DFT results

Within r²SCAN, zinc(II) sulfide(11-20) surface in No. 156 (top layer ZnS, then ZnS, from the bulk band edges) is found to have a conduction band minimum below the vacuum level of 3.61 eV. In experiments on ZnS (phase not stated), the surface electron affinity is 3.8 eV.

Within r2SCAN+rVV10, antimony(III) selenide(021) surface in No. 14 (top layer 2 Se, then Sb, from the bulk band edges) is found to have a conduction band minimum below the vacuum level of 4.74 eV. In experiments on Sb2Se3 (Pnma), the surface electron affinity is 4.15 eV.

Within r²SCAN, ordered Hf0.5Zr0.5O2(101) surface in No. 109 (top layer 2 O, then 2 O and Hf3Zr, from the bulk band edges) is found to have a conduction band minimum below the vacuum level of 2.78 eV.

Within r²SCAN, InNa3O8P2(001) surface in No. 12 (top layer a half-occupied layer of Na, then O, from the bulk band edges) is found to have a conduction band minimum below the vacuum level of 1.53 eV.

ordered ZnSe0.5S0.5(112) surface in No. 115 (top layer Zn2SeS, then Zn2SeS, from the bulk band edges) was studied in HSE, where its conduction band minimum below the vacuum level equals 3.70 eV.

BaLaMgO6Ru(100) surface in No. 82 (top layer 2 O, then BaLaMgRuO2, from the bulk band edges) was studied in r²SCAN, where its conduction band minimum below the vacuum level equals 4.44 eV.

Within r²SCAN, the (130) surface of LaSi2P6 in Cmc21 (ending in P (out of LaSiP2) over P, 3 P, LaSiP (out of LaSiP2) and LaSiP, from the bulk band edges) is found to have a conduction band minimum below the vacuum level of 3.96 eV.

Within HSE, the (101) surface of Sr3SiO5 in I4/mcm (ending in half a plane of O over O and Sr, from the bulk band edges) is found to have a conduction band minimum below the vacuum level of 0.21 eV.

zircon scandium orthovanadate(101) surface (top layer Sc, then 2 O, from the bulk band edges) was studied in HSE, where its conduction band minimum below the vacuum level equals 3.42 eV.

Within HSE, Ba2Ge(001) surface in No. 62 (top layer Ba, then Ge, from the bulk band edges) is found to have a conduction band minimum below the vacuum level of 1.66 eV.